Computed values

Within r2SCAN, Cs2ReO2F4 (C2/m) is found to have a magnetic moment per atom of 0.11 μ_B/atom.